Calculated properties

[r2SCAN+rVV10] non-crystalline C₈₃N₇Si₁₀ (3.096 g/cm3) (remark: a learned potential made the glass; the glass is under strong stress): cell pressure = 11.8 GPa